Calculations on Si₀.₈₃Mg₀.₁₇O₀.₄₅N₀.₉₂ glass with r2SCAN+rVV10 (remark: a learned potential made the glass) yield a density ρ of 2.87 g/cm3.